{"compound": "Ac2NiHfO6", "space_group": "#14", "method": "r2SCAN", "unit cell volume [Å³]": 271.6, "number of atoms in the cell": 20}
{"compound": "rock-salt InP", "space_group": "Fm-3m", "method": "PBE", "conventional cell volume [Å³]": 170.1, "number of atoms in the cell": 8}